Computed values

| compound | space group | theory | result |
|---|---|---|---|
| NaTlMgF6 | P42nm | r2SCAN | field gradient Vzz (Mg) 0.49 ×10²¹ V/m²; field gradient's asymmetry (Mg) 0.83; quadrupole coupling size (Mg) 2.34 MHz; highest NQR line (Mg) 0.636 MHz |
| cubic SrPd2(100) grown on cubic InP(110) | - | r²SCAN+rVV10 | shortest distance across 2.29 Å; interface dipole -1.79 eV |